First-principles data

Compound; Space group; System; Functional; Result
AgNiS3Sb; P2_12_12_1, #19; fluorine-on-sulfur substitution (F_S), Wyck. 4a, frac. coords. 0.16 0.12 0.91; r²SCAN with HSE06 band edges; "transition level above valence band (+1/0) 0.95 eV; transition level below conduction band (+1/0) 0.78 eV; transition level above valence band (0/-1) 1.06 eV; transition level below conduction band (0/-1) 0.67 eV"
BaGe3O10Sc2; P2_1/m, #11; -; r2SCAN; "nearest neighbours (Ge–O) 1.73 Å; nearest neighbours (Sc–O) 2.06 Å; nearest neighbours (Ba–O) 2.69 Å"
Ir2La2P3Pt2; I-4m2, #119; -; r2SCAN; mean interband ε2 from 800 to 2500 nm 15
Nb4TiC3; P63/mmc; -; LAK; density of states within about 0.4 eV of the Fermi level 0.602 states/eV per atom
Fm-3m LaH2(111) on Fm-3m BaSe(100); -; -; r²SCAN+rVV10; "shortest distance across 2.63 Å; interface dipole 0.63 eV"
Sc2MgNb; P4/mmm; -; r2SCAN; formation energy 0.06 eV/atom
C2H5O3Re; P2_1/c, #14; -; r²SCAN+rVV10; "mean Bader charge (Re) 2.65 e; mean Bader charge (H) 0.06 e; mean Bader charge (C) -0.20 e; mean Bader charge (O) -0.85 e"
ordered WTe0.5S1.5; Pm, #6; -; r²SCAN+rVV10; magnetic moment 0.00 μB/atom